## orthorhombic ZrCl4 (Pca21)
r2SCAN+rVV10 results
volume of the unit cell: 542.4 Å³
number of formula units Z: 4

## BaHfN2 (P4/nmm)
GAM results
unit cell volume (Z = 2): 147.2 Å³

## tetragonal Ca4P2O (I4/mmm)
r2SCAN+D3(BJ) results
volume of the conventional unit cell (14 atoms): 299.4 Å³

## Pt2GeSi (P21/m)
PBE results
cell volume V (8 atoms): 129.3 Å³

## Ba16ZrSn7O32 (C2/m)
r2SCANh results
conventional cell volume: 1833 Å³
number of atoms in the cell: 112

## hexagonal Li2B3C3 (P63/mcm)
PBE results
volume of the conventional unit cell (16 atoms): 137.4 Å³

## triclinic C4H12F4O2Se2Sn2 (P-1)
r2SCAN+D3(BJ) results
conventional cell volume (Z = 1): 306.0 Å³
volume per atom: 11.77 Å³

## 2H-GaSb
r2SCAN+D3(BJ) results
unit-cell volume: 113.4 Å³
number of atoms in the cell: 4